DFT results

wurtzite zinc monoxide (P63mc, #186), F_O–Ag_Zn pair by DFT (r2SCAN) => (+/0) defect level above the top of the valence band 0.10 eV
wurtzite aluminium nitride (P63mc, #186), Ga_Al–C_N pair by DFT (r2SCAN) (remark: C_N–Ga_Al(+5) may not be converged) => (5+/+) defect level above the top of the valence band -0.34 eV
Bi2O2Se (bismuth oxyselenide) (C2/c, #15), F_O by hybrid DFT (HSE06) => (+/0) defect level above the top of the valence band 1.61 eV, (+/0) defect level below the bottom of the conduction band 0.00 eV
CuMg2InS4 (I-42m, #121), Zn_In by hybrid DFT (HSE06) (remark: further charges may be stable) => (0/−) defect level above the top of the valence band 0.48 eV, (0/−) defect level below the bottom of the conduction band 1.93 eV
monoclinic zirconium(IV) oxide (P21/c, #14), Nb_Zr by DFT (r2SCAN) => (+/0) defect level above the top of the valence band 3.23 eV, (0/−) defect level above the top of the valence band 3.72 eV
MoS2 (moly disulfide) (P63/mmc, #194), N_S by r2SCAN+rVV10 with HSE06 band edges (remark: The perfect crystal gains by a distortion that a defect or a carrier set off in another calculation, so it is probably unstable at 0 K, and these numbers are for the undistorted form) => (0/−) defect level above the top of the valence band 0.53 eV, (0/−) defect level below the bottom of the conduction band 1.21 eV
CdZnGe2P4 (I-4), Al on Ge's site, site 2d at 0 0.5 0.75 by r2SCAN with HSE06 band edges => (0/−) defect level above the top of the valence band 0.03 eV, (0/−) defect level below the bottom of the conduction band 1.82 eV
Ba2MgC6O6N6 (R-3, #148), V_N by DD-RSH-CAM (remark: further charges may be stable) => (+/0) defect level above the top of the valence band 4.12 eV, (+/0) defect level below the bottom of the conduction band 3.24 eV, (0/−) defect level above the top of the valence band 5.14 eV, (0/−) defect level below the bottom of the conduction band 2.22 eV
Pb4Zr3TiO12 (PZT 75/25) (Pm, #6), V_O, site 1b, x/a = 0.11, y/b = 0.5, z/c = 0.43 by DD-RSH-CAM (remark: further charges may be stable; The perfect crystal gains by a distortion that a defect or a carrier set off in another calculation, so it is probably unstable at 0 K, and these numbers are for the undistorted form) => (2+/+) defect level above the top of the valence band 3.21 eV, (+/0) defect level above the top of the valence band 3.68 eV
WO3 (tungstia) (P21/c, #14), P_W by hybrid DFT (HSE06) => (3+/2+) defect level above the top of the valence band 0.98 eV, (3+/2+) defect level below the bottom of the conduction band 2.09 eV, (2+/+) defect level above the top of the valence band 1.68 eV, (2+/+) defect level below the bottom of the conduction band 1.40 eV, (+/−) defect level above the top of the valence band 1.89 eV, (+/−) defect level below the bottom of the conduction band 1.19 eV
Ba2LaTaO6 (P21/c, #14), W_Ta by hybrid DFT (HSE06) => (+/0) defect level above the top of the valence band 3.74 eV, (+/0) defect level below the bottom of the conduction band 1.35 eV, (0/−) defect level above the top of the valence band 4.28 eV, (0/−) defect level below the bottom of the conduction band 0.81 eV, (−/2−) defect level above the top of the valence band 4.70 eV, (−/2−) defect level below the bottom of the conduction band 0.40 eV
BaAl4O7 (Pmn21, #31), H_i by r2SCAN with HSE06 band edges (remark: further charges may be stable) => (+/−) defect level above the top of the valence band 4.42 eV, (+/−) defect level below the bottom of the conduction band 1.64 eV
Rb6InP3S14 (C2/c, #15), H_i by hybrid DFT (HSE06) (remark: further charges may be stable) => (+/−) defect level above the top of the valence band 1.90 eV, (+/−) defect level below the bottom of the conduction band 1.16 eV
InAl4Sb5 (Imm2, #44), Pm_In by hybrid DFT (HSE06) (remark: 4f levels left out) => (0/−) defect level above the top of the valence band 1.58 eV, (0/−) defect level below the bottom of the conduction band 0.03 eV
In2(CN2)3 (R-3c, #167), N_In by r2SCAN with HSE06 band edges => (2+/0) defect level above the top of the valence band 0.27 eV, (2+/0) defect level below the bottom of the conduction band 3.10 eV, (0/−) defect level above the top of the valence band 1.88 eV, (0/−) defect level below the bottom of the conduction band 1.48 eV, (−/2−) defect level above the top of the valence band 2.84 eV, (−/2−) defect level below the bottom of the conduction band 0.53 eV
YVO4 (yttrium vanadate) (Cmcm, #63), Co_Y by r2SCAN with HSE06 band edges => (2+/+) defect level above the top of the valence band 0.65 eV, (2+/+) defect level below the bottom of the conduction band 4.23 eV, (+/0) defect level above the top of the valence band 1.19 eV, (+/0) defect level below the bottom of the conduction band 3.68 eV, (0/−) defect level above the top of the valence band 2.37 eV, (0/−) defect level below the bottom of the conduction band 2.51 eV
α-V2O5 (Pmmn), interstitial H by hybrid DFT (HSE06) => (+/0) defect level above the top of the valence band 2.39 eV, (+/0) defect level below the bottom of the conduction band 0.98 eV
KY3F10 (Fm-3m, #225), O_F, at (0.39, 0.39, 0.39), Wyckoff 32f by r2SCAN with HSE06 band edges => (0/−) defect level above the top of the valence band 3.51 eV, (0/−) defect level below the bottom of the conduction band 5.65 eV
Ho2Si4CN6 (P21/c), N on C's site by hybrid DFT (HSE06) (remark: 4f levels left out) => (+/−) defect level above the top of the valence band 3.86 eV, (+/−) defect level below the bottom of the conduction band 0.57 eV
Ba2LaAg5S6 (C2/m, #12), Mn_La by hybrid DFT (HSE06) => (0/−) defect level above the top of the valence band 0.03 eV, (0/−) defect level below the bottom of the conduction band 2.22 eV
double perovskite La2MgGeO6, Zr_La by r2SCAN with HSE06 band edges => (2−/3−) defect level above the top of the valence band 5.64 eV
AgHg2BS4 (Pmn21, #31), V_S, site 4b, x/a = 0.21, y/b = 0.68, z/c = 0.58 by r2SCAN with HSE06 band edges (remark: further charges may be stable) => (2+/0) defect level above the top of the valence band 0.71 eV, (2+/0) defect level below the bottom of the conduction band 0.93 eV
ScAlN2 (Pmc21, #26), Zr_Sc by hybrid DFT (HSE06) (remark: further charges may be stable) => (+/−) defect level above the top of the valence band 3.90 eV, (+/−) defect level below the bottom of the conduction band 0.32 eV
K3Ge(OH)S3·H2O (P-1, #2), Sb_Ge by hybrid DFT (HSE06) (remark: further charges may be stable) => (+/−) defect level above the top of the valence band 2.46 eV, (+/−) defect level below the bottom of the conduction band 1.81 eV